Simulation summary

LiMnPaO₅ (C2/c, No. 15)
functional: r2SCAN+U
2p-projected electron count per O site in the occupied bands: 4.8
centroid of the occupied O 2p PDOS (E_VBM = 0): -2.53 eV